First-principles data

We ran r2SCAN on LaIr₂GeAs (P4/nmm, #129) and found that its ΔE_hull is 0.0 meV atom⁻¹, its atomization energy per atom is 5.89 eV/atom, its DOS(E_F) is 0.34 per eV per atom, its γ_bare is 4.05 mJ/(mol K²), its ρ_calc is 11.87 g/cm3 and its SOC-corrected formation energy is -0.895 eV/atom. We ran r²SCAN+rVV10 on CaLa₂Te₄ (I4̄2d, #122) and found that its constant-volume heat capacity at 50 K is 92.4 J/(mol K), its constant-volume heat capacity at 100 K is 144.9 J/(mol K), its constant-volume heat capacity at 200 K is 165.9 J/(mol K), its constant-volume heat capacity at 298 K is 170.8 J/(mol K), its constant-volume heat capacity at 600 K is 173.6 J/(mol K) and its constant-volume heat capacity at 1000 K is 174.3 J/(mol K). We ran r²SCAN+rVV10 on amorphous AsSe (atomic ratio As:Se = 9:91) (remark: a learned potential made the glass) and found that its vibrational entropy at 300 K is 5.35 k_B per atom and its ZPE is 24.5 meV atom⁻¹. When PuMnAl₂ (Cmcm, #63) is calculated with r²SCAN, harmonic, at constant volume, the r2SCAN harmonic phonon heat capacity at 298 K is 91.6 J/(mol K). When LiMn₃S₆ (C2/m, #12) is calculated with r2SCAN, the ΔE_hull is 16 meV atom⁻¹, the atomization energy per atom is 3.82 eV/atom, the DOS(E_F) is 0.04 per eV per atom, the γ_bare is 0.9 mJ/(mol K²) and the ρ_calc is 3.21 g/cm3. We ran r²SCAN+rVV10 on rhombohedral Bi₂Te₃ (R3̄m, #166) and found that its constant-volume heat capacity at 50 K is 79.0 J/(mol K), its constant-volume heat capacity at 100 K is 109.5 J/(mol K), its constant-volume heat capacity at 200 K is 120.5 J/(mol K), its constant-volume heat capacity at 298 K is 123.0 J/(mol K), its constant-volume heat capacity at 600 K is 124.5 J/(mol K) and its constant-volume heat capacity at 1000 K is 124.5 J/(mol K). In experiments on it, the heat capacity is 124 J/(mol K) (tetradymite, 300 K). We ran r2SCAN on CeThIr₂P₂ (P3̄m1, #164) and found that its ΔE_hull is 0.0 meV atom⁻¹, its atomization energy per atom is 6.52 eV/atom, its DOS(E_F) is 0.62 per eV per atom, its γ_bare is 8.76 mJ/(mol K²), its ρ_calc is 11.51 g/cm3 and its SOC-corrected formation energy is -1.370 eV/atom. We ran r2SCAN on EuIrSiN (P4/nmm, #129) and found that its ΔE_hull is 0.0 meV atom⁻¹, its atomization energy per atom is 5.94 eV/atom, its DOS(E_F) is 0.64 per eV per atom, its γ_bare is 6.04 mJ/(mol K²), its ρ_calc is 9.91 g/cm3 and its SOC-corrected formation energy is -1.248 eV/atom. We ran r2SCAN on Mg₃Au₄Al₇ (C2/m, #12) and found that its ΔE_hull is 77 meV atom⁻¹, its atomization energy per atom is 3.51 eV/atom, its DOS(E_F) is 0.27 per eV per atom, its γ_bare is 8.8 mJ/(mol K²), its ρ_calc is 6.98 g/cm3 and its SOC-corrected formation energy is -0.393 eV/atom. We ran r2SCAN on Pd3Pt2Al (Cmmm) and found that its ΔE_hull is 9 meV atom⁻¹, its atomization energy per atom is 5.02 eV/atom, its DOS(E_F) is 0.72 per eV per atom, its γ_bare is 10.20 mJ/(mol K²), its ρ_calc is 13.87 g/cm3 and its SOC-corrected formation energy is -0.466 eV/atom. When V6NiIr5 (P2/m) is calculated with r2SCAN, the ΔE_hull is 54 meV atom⁻¹, the atomization energy per atom is 6.20 eV/atom, the DOS(E_F) is 0.78 per eV per atom, the γ_bare is 22.1 mJ/(mol K²), the ρ_calc is 13.66 g/cm3 and the SOC-corrected formation energy is -0.505 eV/atom. When Y₃Co₂Ga (P4/mmm, #123) is calculated with PBEsol+DMFT, the Sommerfeld constant is 21.912 mJ/(mol K²). We ran PBEsol+DMFT on Pt2Pd2Ni2AlGa (Pmmm) (2 + 2 superlattice) and found that its Sommerfeld constant is 42.064 mJ/(mol K²). When VFe₄Co₃Be₁₆ (P4̄3m, #215) (double counting: fixed, bands: r2scan, kelvin: 600) is calculated with r²SCAN+DMFT at 600 K with a fixed double counting, the smaller of the magnetic-ion shares of the valence and conduction band edge states in DMFT, taken as 0 when no gap exists or a wide band sets it is 0.00 % and the electronic heat capacity coefficient by DMFT is 72 mJ/(mol K²). When Ti₃MoCN₃ (Pmm2, #25) is calculated with PBEsol+DMFT, the Sommerfeld constant is 9.184 mJ/(mol K²). We ran r²SCAN+rVV10 on Ba₂YGeSe₅ (Cmc2₁, #36) and found that its ΔE_hull is 40 meV atom⁻¹, its atomization energy per atom is 4.73 eV/atom, its DOS(E_F) is 0.05 per eV per atom, its γ_bare is 0.99 mJ/(mol K²) and its ρ_calc is 5.21 g/cm3. When Pt₁₂Zn₃Ge (P4/mmm, #123) is calculated with r2SCAN, the ΔE_hull is 21 meV atom⁻¹, the atomization energy per atom is 5.12 eV/atom, the DOS(E_F) is 0.82 per eV per atom, the γ_bare is 30.9 mJ/(mol K²), the ρ_calc is 18.22 g/cm3 and the SOC-corrected formation energy is -0.307 eV/atom. We ran r2SCAN on Mg2Ag5 (C2/c) and found that its ΔE_hull is 22 meV atom⁻¹, its atomization energy per atom is 2.66 eV/atom, its DOS(E_F) is 0.27 per eV per atom, its γ_bare is 4.48 mJ/(mol K²) and its ρ_calc is 7.93 g/cm3. We ran r2SCAN on RhPS (P2₁3, #198) and found that its constant-volume heat capacity at 50 K is 5.1 J/(mol K), its constant-volume heat capacity at 100 K is 22.8 J/(mol K), its constant-volume heat capacity at 200 K is 50.4 J/(mol K), its constant-volume heat capacity at 298 K is 61.8 J/(mol K), its constant-volume heat capacity at 600 K is 71.1 J/(mol K) and its constant-volume heat capacity at 1000 K is 73.5 J/(mol K). We ran r2SCAN on La3Mg3Ru2 (C2/m) and found that its ΔE_hull is 45 meV atom⁻¹, its atomization energy per atom is 3.89 eV/atom, its DOS(E_F) is 0.82 per eV per atom, its γ_bare is 15.44 mJ/(mol K²) and its ρ_calc is 5.56 g/cm3. When La₄PtS₇ (C2/m, #12) is calculated with r2SCAN, the ΔE_hull is 113 meV atom⁻¹, the atomization energy per atom is 5.58 eV/atom, the DOS(E_F) is 0.20 per eV per atom, the γ_bare is 5.5 mJ/(mol K²), the ρ_calc is 5.41 g/cm3 and the SOC-corrected formation energy is -2.072 eV/atom. We ran r2SCAN on Ti₁₁Ir₄Ga₉ (Cmmm, #65) and found that its ΔE_hull is 40 meV atom⁻¹, its atomization energy per atom is 5.05 eV/atom, its DOS(E_F) is 0.37 per eV per atom, its γ_bare is 21.1 mJ/(mol K²), its ρ_calc is 8.42 g/cm3 and its SOC-corrected formation energy is -0.647 eV/atom. When HfZr2Co6Sn3 (Immm) is calculated with PBEsol+DMFT, the Sommerfeld constant is 84.25 mJ/(mol K²). When BaPd₄In₆ (P6̄m2, #187) is calculated with r2SCAN, the ΔE_hull is 3 meV atom⁻¹, the atomization energy per atom is 3.59 eV/atom, the DOS(E_F) is 0.33 per eV per atom, the γ_bare is 8.6 mJ/(mol K²) and the ρ_calc is 8.73 g/cm3.